IrHgIn₃ in Pm3̄m by r²SCAN -> reflectance (450 nm) 55 %, reflectance (550 nm) 50 %, reflectance (633 nm) 44 %, reflectance (650 nm) 44 %
Sr2Au2Al in C2/c by r²SCAN -> reflectance (450 nm) 62 %, reflectance (550 nm) 67 %, reflectance (633 nm) 67 %, reflectance (650 nm) 67 %
Ca₃Cu₂Ge₄ in C2/m by r²SCAN -> reflectance (450 nm) 45 %, reflectance (550 nm) 42 %, reflectance (633 nm) 38 %, reflectance (650 nm) 38 %
ZrAgZnIn in Pmmm by r²SCAN -> reflectance (450 nm) 45 %, reflectance (550 nm) 43 %, reflectance (633 nm) 41 %, reflectance (650 nm) 41 %
Dy₄BIBr₄ in C2/m by r2SCAN+rVV10 -> reflectance (450 nm) 20 %, reflectance (550 nm) 25 %, reflectance (633 nm) 22 %, reflectance (650 nm) 22 %
La₂Rh₄AlGe₃ in P4̄m2 by r²SCAN -> reflectance (450 nm) 47 %, reflectance (550 nm) 48 %, reflectance (633 nm) 48 %, reflectance (650 nm) 50 %
SrPd2Zn9 in I41/amd by r²SCAN -> reflectance (450 nm) 60 %, reflectance (550 nm) 69 %, reflectance (633 nm) 73 %, reflectance (650 nm) 73 %
V₅GaAl₂ in I4/mmm by r²SCAN -> reflectance (450 nm) 55 %, reflectance (550 nm) 53 %, reflectance (633 nm) 55 %, reflectance (650 nm) 55 %